Computed values

InAlO3 [P63/mmc], temperature: 300, grain: 20 by Boltzmann equation in PBEsol => average phonon thermal conductivity at 300 K from Boltzmann transport with the PBEsol functional 27.25 W/m·K, lattice thermal conductivity along the least conductive direction at 300 K (BTE, PBEsol) 24.93 W/m·K, ratio of highest to lowest directional lattice thermal conductivity at 300 K from the Boltzmann transport equation with PBEsol 1.14, average phonon linewidth-to-frequency ratio at 300 K from the Boltzmann transport equation with PBEsol 1.10 %, interband tunnelling share of κ_lat at 300 K (Boltzmann equation, PBEsol functional) 1.08 %, average lattice thermal conductivity for a grain size of 20 nm at 300 K (BTE, PBEsol) 8.35 W/m·K